{"formula": "rhombohedral HfNb₃O₈", "sg": "#166", "case": "-2% isotropic strain within the (0001) plane", "xc": "DFT (r2SCAN)", "remark": "doubtful", "minimum first-shell distance around Hf [Å]": 2.166, "maximum first-shell bond length around hafnium [Å]": 2.226}